DFT results

## Magnéli phase W18O49
optB88-vdW results
volume of the unit cell: 899.1 Å³
number of atoms in the cell: 67

## tetragonal CaAgAl6 (#123)
PET-OMat-S (machine-learned potential) results
volume of the unit cell: 161.8 Å³
number of atoms in the cell: 8

## tetragonal Li4BeSe3 (#88)
HSEsol results
volume of the unit cell (32 atoms): 545.9 Å³

## rhombohedral Cu2RhCl6 (#148)
rVV10 results
volume of the unit cell (hexagonal axes, Z = 3): 574.7 Å³

## Mo2B (P-31m)
DFT-PBEsol results
volume of the unit cell (9 atoms): 115.6 Å³

## trigonal CsKIBr (#156)
DFT-PBE results
volume of the unit cell: 247.4 Å³
number of formula units Z: 1

## Ra5Se4S (Immm)
r2SCAN+rVV10 results
volume of the unit cell: 773.0 Å³
number of formula units Z: 2

## rhombohedral KPt2Se3 (#166)
DFT-PBEsol results
volume of the unit cell (hexagonal axes): 902.3 Å³
number of formula units Z: 6
volume per atom: 25.06 Å³

## orthorhombic LaScO2S (#63)
SevenNet-0 (machine-learned potential) results
volume of the unit cell: 349.1 Å³
number of atoms in the cell: 20

## AuCu3-type PuAl3
DFT-PBEsol results
remark: not the ground state
volume of the unit cell (Z = 1): 75.48 Å³

## trigonal ordered In0.5Ga0.5Sb (#156)
DFT-PBEsol results
volume of the unit cell: 126.3 Å³
number of atoms in the cell: 4

## Al2PAs (P3m1)
DFT-PBE results
volume of the unit cell: 266.0 Å³
number of formula units Z: 3